Simulation summary

DFT-r2SCAN predicts that Ru3Sn7 in Im-3m has an ε″ (interband, 3 eV) of 20 and an ε″ (interband, 5 eV) of 17.
DFT-r2SCAN predicts that Y2ZrP3 in I4/mmm, no. 139 has an ε″ (interband, 0.5 eV) of 5.1, an ε″ (interband, 0.75 eV) of 2.8, an ε″ (interband, 1 eV) of 3.9, an ε″ (interband, 1.25 eV) of 6.2, an ε″ (interband, 1.5 eV) of 7.2 and an ε″ (interband, 2 eV) of 7.8.